First-principles data

Task: estimate the HSE06 result for TbTmMgS4 (space group No. 74) (remark: 4f levels left out).
Answer: computed energy gap 2.75 eV

Q: What does HSE06 give for GdFeON (space group Pca21)?
A: The computed energy gap is 2.74 eV.

Q: What does r²SCAN give for Cu3VO6 (space group No. 2)?
A: The computed energy gap is 0.72 eV.

Q: What does HSE06 give for C9H10ClN3O (space group No. 2)?
A: The computed energy gap is 4.31 eV.